Calculated properties

| Compound | Method | Remark | Result |
|---|---|---|---|
| amorphous Si94Al6 oxynitride with 81% N | r²SCAN with HSE06's shift | a learned potential made the glass | theoretical Tauc band gap 4.726 eV; refractive index at 633 nm 1.954 |
| glassy ZrO<sub>2</sub>-Ta<sub>2</sub>O<sub>5</sub>-SiO<sub>2</sub> (molar ratio 89:4.7:6.3) | r²SCAN with HSE06's shift | a learned potential made the glass | theoretical Tauc band gap 5.01 eV; refractive index at 633 nm 2.171 |
| glassy Ta<sub>2</sub>O<sub>5</sub>-Al<sub>2</sub>O<sub>3</sub> (molar ratio 85:15) | r²SCAN with HSE06's shift | a learned potential made the glass | theoretical Tauc band gap 4.719 eV; refractive index at 633 nm 2.030 |
| glassy Se<sub>47</sub>Te<sub>30</sub>Ge<sub>23</sub> | r²SCAN with HSE06's shift | a learned potential made the glass; this method failed a lab check: Tauc gap, between like materials | theoretical Tauc band gap 1.212 eV |
| glassy Al<sub>2</sub>O<sub>3</sub>–SiO<sub>2</sub>–SrO (47.1 mol% Al<sub>2</sub>O<sub>3</sub>, 38.2 mol% SiO<sub>2</sub>, 14.7 mol% SrO) | r²SCAN with HSE06's shift | a learned potential made the glass | theoretical Tauc band gap 5.914 eV; refractive index at 633 nm 1.608 |
| glassy SiO<sub>2</sub>–MgO (71 mol% SiO<sub>2</sub>, 29 mol% MgO) | r²SCAN with HSE06's shift | a learned potential made the glass | theoretical Tauc band gap 6.352 eV; refractive index at 633 nm 1.537 |
| amorphous Al81Hf19 oxide | r²SCAN with HSE06's shift | a learned potential made the glass | theoretical Tauc band gap 5.869 eV; refractive index at 633 nm 1.769 |
| glassy HfO<sub>2</sub>–ZrO<sub>2</sub>–MgO (50 mol% HfO<sub>2</sub>, 36 mol% ZrO<sub>2</sub>, 14 mol% MgO) | r²SCAN with HSE06's shift | a learned potential made the glass | theoretical Tauc band gap 5.363 eV; refractive index at 633 nm 2.083 |
| glassy Ta<sub>2</sub>O<sub>5</sub>–HfO<sub>2</sub>–Y<sub>2</sub>O<sub>3</sub> (48.4 mol% Ta<sub>2</sub>O<sub>5</sub>, 41.3 mol% HfO<sub>2</sub>, 10.3 mol% Y<sub>2</sub>O<sub>3</sub>) | r²SCAN with HSE06's shift | a learned potential made the glass | theoretical Tauc band gap 4.767 eV; refractive index at 633 nm 2.073 |
| glassy Al<sub>0.63</sub>Si<sub>0.37</sub>O<sub>1.18</sub>N<sub>0.33</sub> | r²SCAN with HSE06's shift | a learned potential made the glass | theoretical Tauc band gap 5.315 eV; refractive index at 633 nm 1.699 |
| glassy Al<sub>2</sub>O<sub>3</sub>–Sc<sub>2</sub>O<sub>3</sub>–HfO<sub>2</sub> (55.1 mol% Al<sub>2</sub>O<sub>3</sub>, 31.8 mol% Sc<sub>2</sub>O<sub>3</sub>, 13.1 mol% HfO<sub>2</sub>) | r²SCAN with HSE06's shift | a learned potential made the glass | theoretical Tauc band gap 5.71 eV; refractive index at 633 nm 1.862 |
| glassy Ta<sub>2</sub>O<sub>5</sub>–HfO<sub>2</sub> (43.9 mol% Ta<sub>2</sub>O<sub>5</sub>, 56.1 mol% HfO<sub>2</sub>) | r²SCAN with HSE06's shift | a learned potential made the glass | theoretical Tauc band gap 4.69 eV; refractive index at 633 nm 2.060 |
| glassy Se<sub>45</sub>As<sub>30</sub>Te<sub>25</sub> | r²SCAN with HSE06's shift | a learned potential made the glass; this method failed a lab check: Tauc gap, between like materials | theoretical Tauc band gap 1.128 eV |
| glassy Te<sub>48</sub>Sb<sub>35</sub>As<sub>17</sub> | r²SCAN with HSE06's shift | a learned potential made the glass; this method failed a lab check: Tauc gap, between like materials | theoretical Tauc band gap 0.555 eV |
| glassy Ta<sub>2</sub>O<sub>5</sub>–TiO<sub>2</sub>–WO<sub>3</sub>–ZrO<sub>2</sub> (30.7 mol% Ta<sub>2</sub>O<sub>5</sub>, 27.5 mol% TiO<sub>2</sub>, 20.9 mol% WO<sub>3</sub>, 20.9 mol% ZrO<sub>2</sub>) | r²SCAN with HSE06's shift | a learned potential made the glass | theoretical Tauc band gap 4.138 eV; refractive index at 633 nm 2.165 |
| glassy Ge<sub>36</sub>Se<sub>25</sub>As<sub>20</sub>Te<sub>19</sub> | r²SCAN with HSE06's shift | a learned potential made the glass; this method failed a lab check: Tauc gap, between like materials | theoretical Tauc band gap 0.644 eV |
| glassy Te<sub>40</sub>Sb<sub>36</sub>Ge<sub>24</sub> | r²SCAN with HSE06's shift | a learned potential made the glass; this method failed a lab check: Tauc gap, between like materials | theoretical Tauc band gap 0.327 eV |
| glassy Nb<sub>2</sub>O<sub>5</sub>–La<sub>2</sub>O<sub>3</sub>–TiO<sub>2</sub> (43.4 mol% Nb<sub>2</sub>O<sub>5</sub>, 33.6 mol% La<sub>2</sub>O<sub>3</sub>, 23 mol% TiO<sub>2</sub>) | r²SCAN with HSE06's shift | a learned potential made the glass | theoretical Tauc band gap 4.527 eV; refractive index at 633 nm 2.108 |
| amorphous Sn66Zn34 oxide | r²SCAN with HSE06's shift | a learned potential made the glass | theoretical Tauc band gap 2.180 eV; refractive index at 633 nm 2.076 |
| glassy HfO<sub>2</sub>–La<sub>2</sub>O<sub>3</sub>–Al<sub>2</sub>O<sub>3</sub>–Ta<sub>2</sub>O<sub>5</sub> (43.8 mol% HfO<sub>2</sub>, 21.9 mol% La<sub>2</sub>O<sub>3</sub>, 18.8 mol% Al<sub>2</sub>O<sub>3</sub>, 15.6 mol% Ta<sub>2</sub>O<sub>5</sub>) | r²SCAN with HSE06's shift | a learned potential made the glass | theoretical Tauc band gap 5.174 eV; refractive index at 633 nm 1.997 |
| glassy Al<sub>2</sub>O<sub>3</sub>–SiO<sub>2</sub>–P<sub>2</sub>O<sub>5</sub> (46.4 mol% Al<sub>2</sub>O<sub>3</sub>, 40 mol% SiO<sub>2</sub>, 13.6 mol% P<sub>2</sub>O<sub>5</sub>) | r²SCAN with HSE06's shift | a learned potential made the glass | theoretical Tauc band gap 6.356 eV; refractive index at 633 nm 1.552 |
| glassy Si<sub>0.58</sub>B<sub>0.42</sub>O<sub>1.39</sub>N<sub>0.27</sub> | r²SCAN with HSE06's shift | a learned potential made the glass | theoretical Tauc band gap 5.57 eV; refractive index at 633 nm 1.552 |
| glassy Al<sub>2</sub>O<sub>3</sub>–SiO<sub>2</sub>–Na<sub>2</sub>O–Y<sub>2</sub>O<sub>3</sub> (38.4 mol% Al<sub>2</sub>O<sub>3</sub>, 40 mol% SiO<sub>2</sub>, 12 mol% Na<sub>2</sub>O, 9.6 mol% Y<sub>2</sub>O<sub>3</sub>) | r²SCAN with HSE06's shift | a learned potential made the glass | theoretical Tauc band gap 6.166 eV; refractive index at 633 nm 1.612 |
| amorphous Si75Al25 oxide | r²SCAN with HSE06's shift | a learned potential made the glass | theoretical Tauc band gap 6.782 eV; refractive index at 633 nm 1.490 |
| amorphous Hf85Ti15 oxide | r²SCAN with HSE06's shift | a learned potential made the glass | theoretical Tauc band gap 4.396 eV; refractive index at 633 nm 2.132 |
| glassy SiO<sub>2</sub>-CaO (molar ratio 76:24) | r²SCAN with HSE06's shift | a learned potential made the glass | theoretical Tauc band gap 6.747 eV; refractive index at 633 nm 1.552 |
| amorphous Al62Si20B18 oxide | r²SCAN with HSE06's shift | a learned potential made the glass | theoretical Tauc band gap 6.144 eV; refractive index at 633 nm 1.574 |
| amorphous Hf63Ta37 oxide | r²SCAN with HSE06's shift | a learned potential made the glass | theoretical Tauc band gap 4.712 eV; refractive index at 633 nm 2.139 |
| glassy Ta<sub>2</sub>O<sub>5</sub>–HfO<sub>2</sub> (39.9 mol% Ta<sub>2</sub>O<sub>5</sub>, 60.1 mol% HfO<sub>2</sub>) | r²SCAN with HSE06's shift | a learned potential made the glass | theoretical Tauc band gap 4.781 eV; refractive index at 633 nm 2.075 |
| glassy ZrO<sub>2</sub>–SiO<sub>2</sub>–Al<sub>2</sub>O<sub>3</sub>–HfO<sub>2</sub> (59.3 mol% ZrO<sub>2</sub>, 29.6 mol% SiO<sub>2</sub>, 5.8 mol% Al<sub>2</sub>O<sub>3</sub>, 5.3 mol% HfO<sub>2</sub>) | r²SCAN with HSE06's shift | a learned potential made the glass | theoretical Tauc band gap 5.270 eV; refractive index at 633 nm 1.927 |
| glassy B<sub>2</sub>O<sub>3</sub>–SiO<sub>2</sub>–ZrO<sub>2</sub> (29.9 mol% B<sub>2</sub>O<sub>3</sub>, 40.3 mol% SiO<sub>2</sub>, 29.9 mol% ZrO<sub>2</sub>) | r²SCAN with HSE06's shift | a learned potential made the glass | theoretical Tauc band gap 5.812 eV; refractive index at 633 nm 1.646 |
| amorphous Nb68Al32 oxide | r²SCAN with HSE06's shift | a learned potential made the glass | theoretical Tauc band gap 4.310 eV; refractive index at 633 nm 2.001 |